r2SCAN+rVV10 run on cubic antiperovskite Sr₃GeO finished: field gradient Vzz (Sr) = -8.44 ×10²¹ V/m², field gradient's asymmetry (Sr) = 0.00, quadrupole coupling size (Sr) = 62.3 MHz, highest NQR line (Sr) = 10.4 MHz, field gradient Vzz (Ge) = 0.00 ×10²¹ V/m², field gradient Vzz (O) = 0.00 ×10²¹ V/m²
r²SCAN run on RhCa₂N₂ (I4/mmm, #139) finished: field gradient Vzz (Ca) = 0.97 ×10²¹ V/m², field gradient's asymmetry (Ca) = 0.00, quadrupole coupling size (Ca) = 0.958 MHz, highest NQR line (Ca) = 0.205 MHz, field gradient Vzz (Rh) = -15.7 ×10²¹ V/m², field gradient's asymmetry (Rh) = 0.00
r²SCAN run on ZnTi₅ (Cmmm, #65) finished: field gradient Vzz (Zn) = 2.25 ×10²¹ V/m², field gradient's asymmetry (Zn) = 0.21, quadrupole coupling size (Zn) = 6.65 MHz, highest NQR line (Zn) = 1.98 MHz
r2SCAN+rVV10 run on C₂₀H₁₃Br₂P (P1̄, #2) finished: field gradient Vzz (P) = -12.0 ×10²¹ V/m², field gradient's asymmetry (P) = 0.22
r2SCAN+rVV10 run on C₂₀H₁₀N₄O₄ (Cmce, #64) finished: field gradient Vzz (O) = -15.5 ×10²¹ V/m², field gradient's asymmetry (O) = 0.09, quadrupole coupling size (O) = 9.59 MHz, highest NQR line (O) = 2.87 MHz
r²SCAN run on MnMo₂Ti₈ (C2/m, #12) finished: field gradient Vzz (Mo) = 2.37 ×10²¹ V/m², field gradient's asymmetry (Mo) = 0.21, quadrupole coupling size (Mo) = 1.26 MHz, highest NQR line (Mo) = 0.376 MHz, field gradient Vzz (Mn) = 0.46 ×10²¹ V/m², field gradient's asymmetry (Mn) = 0.64
r2SCAN+rVV10 run on HgCa₂Sb (Amm2, #38) finished: field gradient Vzz (Sb) = -13.7 ×10²¹ V/m², field gradient's asymmetry (Sb) = 0.04, quadrupole coupling size (Sb) = 180 MHz, highest NQR line (Sb) = 53.9 MHz
r²SCAN run on Rb2CuCl2F4 (I4/mmm) finished: field gradient Vzz (Rb) = 3.02 ×10²¹ V/m², field gradient's asymmetry (Rb) = 0.00, quadrupole coupling size (Rb) = 9.74 MHz, highest NQR line (Rb) = 4.87 MHz, field gradient Vzz (Cu) = 1.26 ×10²¹ V/m², field gradient's asymmetry (Cu) = 0.00
r²SCAN run on YbRhIn4 (Pmma) finished: field gradient Vzz (Rh) = 0.81 ×10²¹ V/m², field gradient's asymmetry (Rh) = 0.08
r²SCAN run on Zn₂Ag₃ (C2/c, #15) finished: field gradient Vzz (Zn) = -0.72 ×10²¹ V/m², field gradient's asymmetry (Zn) = 0.96, quadrupole coupling size (Zn) = 2.13 MHz, highest NQR line (Zn) = 0.569 MHz
r2SCAN+rVV10 run on GaAlS3 (Cmc21) finished: field gradient Vzz (Ga) = 4.85 ×10²¹ V/m², field gradient's asymmetry (Ga) = 0.55, quadrupole coupling size (Ga) = 20.1 MHz, highest NQR line (Ga) = 10.5 MHz, field gradient Vzz (Al) = -0.53 ×10²¹ V/m², field gradient's asymmetry (Al) = 0.46
r²SCAN run on ReO3-type AlF₃ finished: field gradient Vzz (Al) = 0.00 ×10²¹ V/m², field gradient Vzz (F) = 12.8 ×10²¹ V/m², field gradient's asymmetry (F) = 0.00